Computed values

At the r²SCAN+rVV10 level, the (121) surface of CuC5N2H5I (space group P-1) (ending in I over H and 2 H, from the bulk band edges) shows a CBM depth below vacuum of 4.31 eV.
At the HSE06+SOC level, Cu2HgSiSe2S2 (space group C2) shows an intrinsic Seebeck coefficient at 600 K with DOS scattering of -981 μV/K and an intrinsic Seebeck coefficient at 900 K with DOS scattering of -658 μV/K.
According to DFT (r2SCAN), Pd₂Pt₄Sn (space group No. 1) has a per-atom electron population of the occupied Sn(5p) states of 2.5 and an occupied Sn 5p band centre relative to E_F of -4.83 eV.
At the hybrid DFT (HSE06) level, Ce₂NiPuS₅ (space group No. 36) shows a calculated electronic band gap of 0.16 eV.
At the r²SCAN shifted to the HSE06 gap level, La₃GdN₄ (space group No. 1) shows a long-wavelength refractive index of 2.87, a high-frequency dielectric constant of 8.22, a refractive index at 589 nm of 3.40, a long-wavelength Δn of 0.248, a birefringence value (Δn) at λ = 589 nm of 0.257 and a photon energy hν at the 1 per micron onset of direct absorption of 1.64 eV.
According to DFT (r2SCAN), BaPtZnSn2 (space group P4/nmm) (remark: metallic, and in good metals electrons carry most of the heat) has a ratio of bulk modulus to shear modulus of 2.34, a longitudinal elastic wave velocity (v_l) of 3.56 km s⁻¹, a transverse elastic wave velocity v_t of 1.86 km s⁻¹, an average sound velocity of 2.08 km s⁻¹, a Debye characteristic temperature of 212 K and a κ_L,min of 0.48 W/m-K.
At the DFT (r2SCAN) level, Si2Ge3C (space group Imm2) (+1.5% shear strain between [010] and [100]) shows a lowest Γ-point phonon frequency excluding acoustic modes (imaginary reported as negative) of 106.2 cm⁻¹.
According to HSE06+SOC, In0.875Al0.125As0.1875Sb0.8125/In0.75Al0.25Sb on In0.9375Ga0.0625Sb(110) (remark: a layer has next to no gap) has a CBO (second layer − the first layer) of 0.404 eV, a VBO (first layer − the second layer) of -0.005 eV, a calculated bandgap of the first layer of -0.008 eV and a calculated bandgap of the second layer of 0.391 eV.
According to DFT (r2SCAN), La₃Ag₄Sn₄ (space group No. 71) has a product of resistivity and electron mean free path along the least favourable axis of 58.2 ×10⁻¹⁶ Ω m².
According to r²SCAN+rVV10, vanadium(110) on Mg-terminated cubic perovskite-type potassium magnesium fluoride (001) (remark: this method failed a lab check: a work of adhesion's change between two substrates) has a work of separation of 0.62 J m⁻², a work of adhesion W_ad (at most 2γ_metal) of 0.62 J m⁻² and a contact angle (CA) of 142 degrees.
At the r²SCAN+rVV10 level, cinnabar (HgS) (space group No. 154) shows a c_v at 298 K of 0.200 J/(g K).
At the DFT (r2SCAN) level, Ag₃VO₄ (space group No. 31) shows a ΔH_f of -1.20 eV per atom.